Calculated properties

Ba2SrAl2P4 (space group C2/m) by r²SCAN and r²SCAN+rVV10 → high-frequency dielectric constant 7.92, ε0 − ε∞ 8.05, refractive index n 2.81, birefringence magnitude 0.191, electronic zero-frequency reflectivity R(0) 0.226, electronic polarizability 38.9 Å³ per formula unit